Simulation summary

formula & symmetry & method & result \\
\hline
Ga$_{3}$B$_{3}$N$_{4}$As$_{2}$ & No. 156 & rev-vdW-DF2 & cell volume V (12 atoms) 150.2 Å³ \\
Li$_{3}$AlGa$_{2}$S$_{6}$ & No. 5 & r2SCAN+D3(BJ)-ATM & cell volume V (Z = 2) 464.9 Å³ \\
SbSe & Fm-3m & LAK & cell volume V 226.5 Å³; number of atoms in the cell 8 \\
Au$_{2}$PdSn & No. 216 & r²SCAN & cell volume V 287.7 Å³; number of atoms in the cell 16; volume per atom 17.98 Å³ \\